Crystal	Space group	Theory	Result	expt.
Rh2ZnGe	Fm-3m	r²SCAN	energy above hull (E_hull) 49 meV atom⁻¹; atomisation energy per atom 4.58 eV per atom; N(E_F) 0.35 per eV per atom; bare linear specific-heat coefficient γ_b 3.24 mJ/(mol K²); density ρ 10.6 g cm⁻³	-
AgGaTe2 (silver gallium telluride)	I-42d	r²SCAN+rVV10	S_vib(50 K) 36.8 J/(mol K); S_vib(100 K) 80.4 J/(mol K); S_vib(200 K) 140.0 J/(mol K); S_vib(298 K) 178.0 J/(mol K); S_vib(600 K) 246.4 J/(mol K); S_vib(1000 K) 297.2 J/(mol K)	standard entropy 186.8 J/(mol K) (298 K, EMF)